Calculated properties

* Cu5Zn2Al (I4/mmm): r²SCAN energy above hull (E_hull) 9 meV atom⁻¹, E_coh per atom 3.40 eV atom⁻¹, density of states at the Fermi level 0.27 per eV per atom, bare electronic specific heat coefficient γ 5.12 mJ/(mol K²), volumetric mass density 8.06 g/cm3
* Fe4PtAl5 (P4/mmm): r²SCAN energy above hull (E_hull) 91 meV atom⁻¹, E_coh per atom 4.59 eV atom⁻¹, density of states at the Fermi level 0.46 per eV per atom, bare electronic specific heat coefficient γ 10.7 mJ/(mol K²), volumetric mass density 7.24 g/cm3, ΔHf (incl. SOC) -0.358 eV atom⁻¹
* BaAuZn2Ga (I4mm): r²SCAN energy above hull (E_hull) 37 meV atom⁻¹, E_coh per atom 2.71 eV atom⁻¹, density of states at the Fermi level 0.52 per eV per atom, bare electronic specific heat coefficient γ 6.10 mJ/(mol K²), volumetric mass density 7.99 g/cm3, ΔHf (incl. SOC) -0.470 eV atom⁻¹
* LaMgPd4Ga2 (R-3m): r²SCAN energy above hull (E_hull) 51 meV atom⁻¹, E_coh per atom 4.23 eV atom⁻¹, density of states at the Fermi level 0.44 per eV per atom, bare electronic specific heat coefficient γ 8.24 mJ/(mol K²), volumetric mass density 8.47 g/cm3
* Eu3IrO7 (Cmcm): r²SCAN energy above hull (E_hull) 0.0 meV atom⁻¹, E_coh per atom 5.53 eV atom⁻¹, density of states at the Fermi level 0.59 per eV per atom, bare electronic specific heat coefficient γ 15.2 mJ/(mol K²), volumetric mass density 8.61 g/cm3, ΔHf (incl. SOC) -2.507 eV atom⁻¹
* YIr4Ga6 (P-6m2): r²SCAN energy above hull (E_hull) 43 meV atom⁻¹, E_coh per atom 5.13 eV atom⁻¹, density of states at the Fermi level 0.41 per eV per atom, bare electronic specific heat coefficient γ 10.6 mJ/(mol K²), volumetric mass density 11.78 g/cm3, ΔHf (incl. SOC) -0.600 eV atom⁻¹
* CsInGe (P4/nmm): r²SCAN energy above hull (E_hull) 37 meV atom⁻¹, E_coh per atom 2.56 eV atom⁻¹, density of states at the Fermi level 0.18 per eV per atom, bare electronic specific heat coefficient γ 1.29 mJ/(mol K²), volumetric mass density 5.27 g/cm3
* Heusler SmCu2In: r²SCAN energy above hull (E_hull) 24 meV atom⁻¹, density of states at the Fermi level 0.32 per eV per atom, bare electronic specific heat coefficient γ 3.04 mJ/(mol K²), volumetric mass density 8.78 g/cm3
* MnRhSb6 (C2/m): r2SCAN+rVV10 energy above hull (E_hull) 42 meV atom⁻¹, E_coh per atom 3.49 eV atom⁻¹, density of states at the Fermi level 0.31 per eV per atom, bare electronic specific heat coefficient γ 5.76 mJ/(mol K²), volumetric mass density 7.19 g/cm3, ΔHf (incl. SOC) -0.233 eV atom⁻¹
* La2IrZn5 (Cmcm): r²SCAN energy above hull (E_hull) 54 meV atom⁻¹, E_coh per atom 3.23 eV atom⁻¹, density of states at the Fermi level 0.60 per eV per atom, bare electronic specific heat coefficient γ 11.20 mJ/(mol K²), volumetric mass density 8.28 g/cm3, ΔHf (incl. SOC) -0.431 eV atom⁻¹
* CsAmSe2 (P63/mmc): r2SCAN+rVV10 energy above hull (E_hull) 0.0 meV atom⁻¹, E_coh per atom 3.97 eV atom⁻¹, density of states at the Fermi level 0.65 per eV per atom, bare electronic specific heat coefficient γ 6.12 mJ/(mol K²), volumetric mass density 6.61 g/cm3, ΔHf (incl. SOC) -1.803 eV atom⁻¹
* Ru2InP (Pmmn): r²SCAN energy above hull (E_hull) 0.0 meV atom⁻¹, E_coh per atom 5.04 eV atom⁻¹, density of states at the Fermi level 0.47 per eV per atom, bare electronic specific heat coefficient γ 4.44 mJ/(mol K²), volumetric mass density 9.07 g/cm3